VASP (PBEsol) gives ZnTe grown at 1000 °C and anion share 0.25 with As and Cl doping concentrations of 10^20.6 and 10^18.8 cm⁻³ a log₁₀ of the hole density in cm⁻³ of 20.59, a base-10 logarithm of the equilibrium solubility in cm⁻³ of 20.47 and a supersaturation of the dopant of 0.0903 eV.